Computed values

| compound | space group | system | functional | remark | result |
|---|---|---|---|---|---|
| SrBr2·2H2O | C2/c | - | DFT-r2SCAN | - | nearest neighbours (O–H) 0.98 Å; nearest neighbours (H–Br) 2.31 Å; nearest neighbours (Sr–O) 2.63 Å |
| NiOF3 | C2/m, #12 | - | DFT (LDA) | - | volume 11 Å³/atom |
| SrSbO2Te | Cmcm, #63 | - | DFT-r2SCAN | - | mean Bader basin volume (Sr) 18.4 Å³; mean Bader basin volume (Sb) 20.5 Å³; mean Bader basin volume (O) 14.4 Å³; mean Bader basin volume (Te) 46.4 Å³ |
| HfZrVSe6 | R3, #146 | lattice parameters set to HfZrVS6 values | rVV10 | - | density of states within about 0.2 eV of the Fermi level 0.475 states/eV per atom; spin polarisation near the Fermi level 76.06 %; largest spin moment on one atom 1.202 μB |
| CoCu5Al(100) slab | I4mm, #107 | 3.9-Å-thick slab | DFT-PBEsol | - | work function 4.4 eV |
| BaAg2SnSe4 | I222 | Ba on Sn's site, in the growth that favours it most | r2SCAN+rVV10 with HSE06 band edges | further charges may be stable | formation energy with Fermi level in mid gap 1.68 eV |
| antiperovskite Mg3NAs | Pm-3m | - | SevenNet-0 (machine-learned potential) | - | volume 15 Å³/atom |
| Sn3GeO8 | Immm, #71 | V_Sn^0, under Sn-rich growth conditions, 2a site at x = 0, y = 0, z = 0 | DFT-r2SCAN | - | formation energy 11.6 eV |
| Na2InAlS4 | I-4, #82 | - | r2SCAN+rVV10 | - | mean Bader basin volume (Na) 10.2 Å³; mean Bader basin volume (In) 18.6 Å³; mean Bader basin volume (Al) 5.2 Å³; mean Bader basin volume (S) 36.7 Å³ |
| film of Al3Sc(111) on SrO-terminated cubic perovskite-type SrTiO3(001) | - | - | r2SCAN+rVV10 with HSE06 band edges | - | electron barrier 0.22 eV |
| Bi2Se2S | R-3m, #166 | - | r2SCAN's bands fitted to HSE06's (with spin-orbit coupling) | - | band gap of the bands used, in HSE06 with spin-orbit coupling 0.25 eV |
| Sr2LaGaO5 | Fmmm, #69 | - | DFT-HSE06 | - | electronic permittivity 3.73; refractive index 1.93; birefringence 0.009; reflectance below the gap 0.101; electronic polarisability 15.0 Å³ per formula unit |
| BaCaZnTe3 | Cmcm | - | DFT-r2SCAN | - | lowest optical phonon at the zone centre (negative if imaginary) 29.32 cm⁻¹; mean electronic relative permittivity 6.391; long-wavelength refractive index (mean over directions) 2.528 |
| PbFCl-type NdSF | - | O_F, at the chemical potential limit most favorable to the defect | r2SCAN with HSE06 band edges | - | formation energy with Fermi level at valence band top (charge -1) 1.32 eV |
| Hf5Ir2In4 | Pbam, #55 | - | DFT-r2SCAN | - | theoretical band gap 0.0 eV |
| Sr3Lu4O9(01-15) slab | R32, #155 | - | DFT-r2SCAN | - | surface energy 1.2 J/m2 |
| RuRh3Pt4 | P4/mmm | on the lattice of RuRh3Al4 | AM05 | - | theoretical band gap 0.0 eV |
| HgUCl4 | C2/c, #15 | - | r2SCAN+rVV10 | - | energy above hull 141 meV/atom; cohesive energy 3.70 eV/atom; density 4.85 g/cm³; formation energy with spin-orbit coupling -1.685 eV/atom |
| La2MgSiO6 | R-3 | - | DFT-r2SCAN | - | electron effective mass 0.95 m_e |
| Ti5AlSb3 | P6_3/mcm, #193 | - | DFT-r2SCAN | - | interband ε2 (0.5 eV) 65; interband ε2 (0.75 eV) 59; interband ε2 (1 eV) 42; interband ε2 (1.25 eV) 31; interband ε2 (1.5 eV) 22; interband ε2 (2 eV) 17 |
| RbNaHg2Br6 | R-3, #148 | - | r2SCAN+rVV10 shifted to the HSE06 gap | - | onset of direct absorption at 1 per μm 3.76 eV; theoretical onset above band gap 0.51 eV; onset of direct absorption at 10 per μm 4.04 eV; direct absorption at 589 nm 0.00 per μm; efficiency of an ideal solar cell 0.5 μm thick by direct absorption 0.7 % |
| Rb2CaYbSb2 | P-4m2, #115 | - | r2SCAN+rVV10 shifted to the HSE06 gap | - | theoretical onset above band gap 0.08 eV; onset of direct absorption at 10 per μm 2.49 eV; direct absorption at 589 nm 6.1 per μm; efficiency of an ideal solar cell 0.5 μm thick by direct absorption 22.3 % |
| Ni3Ti3Te2O16 | Cm, #8 | - | r2SCAN+U | - | magnetic moment 0.2 μB/atom |
| Pu2Cl5 | C2/c, #15 | - | r2SCAN+rVV10 | - | energy above hull 0.0 meV/atom; cohesive energy 4.50 eV/atom; density 6.26 g/cm³; formation energy with spin-orbit coupling -2.440 eV/atom |